DFT results

Q: What does DFT-PBEsol give for ordered In4.5Ga0.5Sn [Pmmm]?
A: The unit-cell volume (12 atoms) is 301.2 Å³.

Task: estimate the r²SCAN+rVV10 result for C2HfNb2 [R-3m].
Answer: volume of the conventional unit cell (hexagonal axes, 15 atoms) 200.5 Å³